amorphous SiO2/largely crystalline HfO2 with an oxide layer of 75% Sr and 25% Te by r2SCAN with HSE06's opening (remark: a learned potential made the glass) => calculated slab band gap 4.440 eV
amorphous SiO2/largely crystalline HfO2 with an oxide layer of 75% Ga and 25% Te by r2SCAN with HSE06's opening (remark: a learned potential made the glass) => calculated slab band gap 4.652 eV